- β″-MgAl3, using the MgGa3 cell parameters: DFT-PBEsol room-temperature resistivity 4.4 uOhm cm